Within r2SCAN+rVV10, C₁₅H₁₄CoN₂O₄ [P1̄] is found to have a C44 of 9.3 GPa, a C55 of 29.4 GPa, a C66 of 9.4 GPa, a C14 of -4.3 GPa, a C15 of 15.0 GPa and a C16 of -1.8 GPa.
Sr₂Mg₆Sn₃ [P6̄2m] was studied in r²SCAN, where its color coordinate L* equals 78, its CIELAB a* equals -1, its b* (CIELAB color) equals -5 and its chroma C* equals 5.
BiMnF₆ [R3̄] (with the lattice vectors of BiRuF₆) was studied in PBEsol+DMFT, where its highest long-lived on-site d-electron moment in the paramagnetic (PM) phase equals 3.909 Bohr magnetons and its largest instantaneous d-shell magnetic moment equals 3.955 Bohr magnetons.
GdBi₃V₄O₁₆ [C222] was studied in r²SCAN, where its distance between the nearest vanadium and oxygen atoms equals 1.71 Å, its distance between the nearest gadolinium and oxygen atoms equals 2.35 Å and its distance between the nearest bismuth and oxygen atoms equals 2.38 Å.
Ca4Cu2Zn3 [C2/m] was studied in r²SCAN, where its optical absorption per unit volume of a small spherical particle in water between 400 and 700 nm equals 38 μm²/μm³ and its optical absorption per unit volume of a small spherical particle in water between 700 and 1350 nm equals 3.8 μm²/μm³.
Ru2Ir [Cmcm] was studied in r²SCAN, where its interband contribution to ε2 at 3 eV equals 31 and its interband contribution to ε2 at 5 eV equals 8.6.
Within HSE06, CaLaMnMoO₆ [Pc] is found to have a theoretical energy gap of 1.9 eV.
Within r²SCAN, MgCoRuP₂ [I4̄m2] is found to have an interband contribution to ε2 at 0.5 eV of 12, an interband contribution to ε2 at 0.75 eV of 22, an interband contribution to ε2 at 1 eV of 32, an interband contribution to ε2 at 1.25 eV of 23, an interband contribution to ε2 at 1.5 eV of 15 and an interband contribution to ε2 at 2 eV of 29.
the a-Lu₂O₃/In₂AsP heterojunction was studied in r2SCAN with hybrid band edges (remark: a learned potential made the glass; this method failed its lab check), where its ΔEc (barrier for electrons) equals 2.565 eV and its ΔEv (barrier for holes) equals 2.186 eV.
Within r²SCAN, a FeCo₃Ge(011̄5) slab [R3m] is found to have a γ_surf of 1.9 J m-2.
Within r2SCAN+U, HgFeHF₆ [P1] is found to have a theoretical energy gap of 3.1 eV.
F in an interstitial position adjacent to a C-on-Si antisite defect in 4H-SiC was studied in r²SCAN (remark: the host may rearrange around C_Si–F_i(+1); C_Si–F_i can rearrange into a lower defect), where its binding energy (positive means attraction) for C_Si⁰ + Fᵢ⁺¹ ⇌ (C_Si–Fᵢ)⁺¹ equals 1.27 eV.